At the r2SCAN level, As4MnPt3Sr2 (No. 115) shows a ΔE_hull of 82 meV/atom, a cohesive energy of 4.41 eV/atom, a Fermi-level density of states of 0.28 per eV per atom, a bare Sommerfeld coefficient of 6.6 mJ/(mol K²), a density ρ of 9.19 g/cm^3 and a heat of formation with spin-orbit effects included of -0.856 eV/atom.
At the r2SCAN level, Fe4NiPd3 (No. 12) shows a ΔE_hull of 80 meV/atom, a cohesive energy of 4.49 eV/atom, a Fermi-level density of states of 0.67 per eV per atom, a bare Sommerfeld coefficient of 12.56 mJ/(mol K²) and a density ρ of 9.51 g/cm^3.
At the r2SCAN level, BaCa2Pd9 (No. 166) shows a ΔE_hull of 0.0 meV/atom, a cohesive energy of 4.15 eV/atom, a Fermi-level density of states of 0.76 per eV per atom, a bare Sommerfeld coefficient of 21.5 mJ/(mol K²) and a density ρ of 8.58 g/cm^3.
According to r2SCAN, HfNb2In (P4/mmm) has a ΔE_hull of 47 meV/atom, a cohesive energy of 5.50 eV/atom, a Fermi-level density of states of 0.97 per eV per atom, a bare Sommerfeld coefficient of 9.20 mJ/(mol K²), a density ρ of 10.16 g/cm^3 and a heat of formation with spin-orbit effects included of -0.095 eV/atom.
According to r2SCAN, Ag2Ca4La (No. 11) has a ΔE_hull of 87 meV/atom, a cohesive energy of 2.68 eV/atom, a Fermi-level density of states of 0.83 per eV per atom, a bare Sommerfeld coefficient of 13.72 mJ/(mol K²) and a density ρ of 3.70 g/cm^3.
According to r2SCAN+rVV10, CoLa3Sb (No. 62) has a ΔE_hull of 11 meV/atom, a cohesive energy of 4.77 eV/atom, a Fermi-level density of states of 0.51 per eV per atom, a bare Sommerfeld coefficient of 6.00 mJ/(mol K²), a density ρ of 6.79 g/cm^3 and a heat of formation with spin-orbit effects included of -0.671 eV/atom.
According to r2SCAN, Ba8InSn2 (No. 12) has a ΔE_hull of 38 meV/atom, a cohesive energy of 2.80 eV/atom, a Fermi-level density of states of 0.32 per eV per atom, a bare Sommerfeld coefficient of 8.4 mJ/(mol K²), a density ρ of 4.64 g/cm^3 and a heat of formation with spin-orbit effects included of -0.511 eV/atom.
According to r2SCAN, Ti2PdAu (P4/mmm) has a ΔE_hull of 45 meV/atom, a cohesive energy of 4.71 eV/atom, a Fermi-level density of states of 0.78 per eV per atom, a bare Sommerfeld coefficient of 7.40 mJ/(mol K²), a density ρ of 10.31 g/cm^3 and a heat of formation with spin-orbit effects included of -0.517 eV/atom.
At the r2SCAN level, Zr2In (C2/m) shows a ΔE_hull of 49 meV/atom, a cohesive energy of 4.89 eV/atom, a Fermi-level density of states of 0.52 per eV per atom, a bare Sommerfeld coefficient of 3.66 mJ/(mol K²) and a density ρ of 7.24 g/cm^3.
At the r2SCAN level, Al5O8 (No. 186) shows a ΔE_hull of 111 meV/atom, a cohesive energy of 6.20 eV/atom, a Fermi-level density of states of 0.34 per eV per atom, a bare Sommerfeld coefficient of 10.4 mJ/(mol K²) and a density ρ of 3.67 g/cm^3.
According to r2SCAN, Ag6Ga5 (C2/m) has a ΔE_hull of 96 meV/atom, a cohesive energy of 2.77 eV/atom, a Fermi-level density of states of 0.29 per eV per atom, a bare Sommerfeld coefficient of 7.6 mJ/(mol K²) and a density ρ of 8.55 g/cm^3.
At the r2SCAN level, Al9CaY2 (No. 166) shows a ΔE_hull of 39 meV/atom, a cohesive energy of 3.92 eV/atom, a Fermi-level density of states of 0.37 per eV per atom, a bare Sommerfeld coefficient of 10.6 mJ/(mol K²) and a density ρ of 3.22 g/cm^3.
At the r2SCAN level, AlFeNb (No. 38) shows a ΔE_hull of 3 meV/atom, a cohesive energy of 5.20 eV/atom, a Fermi-level density of states of 0.57 per eV per atom, a bare Sommerfeld coefficient of 4.02 mJ/(mol K²) and a density ρ of 6.70 g/cm^3.
According to r2SCAN+rVV10, Ba6O2Sb3 (No. 139) has a ΔE_hull of 56 meV/atom, a cohesive energy of 4.34 eV/atom, a Fermi-level density of states of 0.57 per eV per atom, a bare Sommerfeld coefficient of 14.7 mJ/(mol K²), a density ρ of 5.22 g/cm^3 and a heat of formation with spin-orbit effects included of -1.851 eV/atom.
At the r2SCAN level, SrPdCuGa2 (I-4m2) shows a ΔE_hull of 46 meV/atom, a cohesive energy of 3.61 eV/atom, a Fermi-level density of states of 0.39 per eV per atom, a bare Sommerfeld coefficient of 4.65 mJ/(mol K²) and a density ρ of 6.70 g/cm^3.
According to r2SCAN+rVV10, Ba6I3Te2Tl (No. 12) has a ΔE_hull of 16 meV/atom, a cohesive energy of 3.70 eV/atom, a Fermi-level density of states of 0.36 per eV per atom, a bare Sommerfeld coefficient of 10.2 mJ/(mol K²), a density ρ of 5.20 g/cm^3 and a heat of formation with spin-orbit effects included of -1.617 eV/atom.